[r2SCAN] U2Ir3Ga [P63/mmc]: G-modulus = 74 GPa, Young's modulus (Y) = 197 GPa
[PET-OMAD-S (machine-learned potential)] TiTaCu2 [Fm-3m]: frequency of the lowest Γ-point optical mode (negative values denote imaginary frequencies) = 118.7 1/cm
[B3LYP] PbCd₃Se₃Te [Pmm2, No. 25]: calculated band-gap energy = 2.4 eV
[r²SCAN with HSE06 band edges] HgPbP₁₄ [Pnma, No. 62], Se_P center, Wyckoff 8d, x = 0.14, y = 0.05, z = 0.14 (remark: further charges may be stable): zero-phonon line energy E_ZPL for capture of a hole by the defect with charge -1 = 1.46 eV, lattice reorganization energy λ (h⁺ capture, initial q = -1) = 0.42 eV, average vibrational quantum for hole capture by a center of charge -1 = 14 meV, S (Huang–Rhys, lower bound) for h⁺ capture at q = -1 = 30.5, classical activation energy for non-radiative capture of a hole by the defect with charge -1 = 0.65 eV, photoluminescence peak energy for radiative recombination of a valence-band hole with the defect in charge state -1 = 1.04 eV
[r2SCAN] ordered ZnSe₀.₈S₀.₂ [R3m, No. 160]: lattice vibrational free energy at 50 K = 30 meV per atom, lattice vibrational free energy at 100 K = 26 meV per atom, lattice vibrational free energy at 200 K = 6 meV per atom, lattice vibrational free energy at 298 K = -25 meV per atom, lattice vibrational free energy at 600 K = -163 meV per atom, lattice vibrational free energy at 1000 K = -405 meV per atom
[r2SCAN] Ca₄DyO(BO₃)₃ [Cm, No. 8]: stiffness coefficient c46 = 5.1 GPa
[r2SCAN] MnRhIrAl [F-43m, No. 216]: unscreened Drude plasma energy = 4.36 eV, energy of the lowest plasmon mode = 19.81 eV, solar absorptance at zero transmittance = 46 %, visible light transmittance of a 10 nm film = 22 %, interband ε_2 averaged over 800–2500 nm = 25
[r2SCAN] Na3PO4 [Pmn21]: static dielectric constant ε_0 = 4
[PBEsol] W₇Cu [C2/m, No. 12]: frequency of the lowest Γ-point optical mode (negative values denote imaginary frequencies) = 73.72 1/cm, EPC constant λ = 0.323, electron mean free path at 300 K = 9.409 nm
[HSE06] Cu₄Cd₂SiGeS₈ [Pm, No. 6]: calculated band-gap energy = 2.0 eV
[r2SCAN] LaPdGa4 [Cmcm]: CIELAB lightness L* = 85, a* value = 0.00, b* = 3, CIELAB chroma C* = 3
[PBEsol] NaCl-type yttrium monoselenide, +0.8% strain applied along the [001] axis: mean density of states in a window of roughly ±0.2 eV centred on E_F = 0.492 states/eV per atom, average electron speed at the Fermi level = 8.444 10⁵ m/s, E(ε) − E(0) = 0.796 meV per atom, uniaxial stress (+ tensile, − compressive) = 1.600 GPa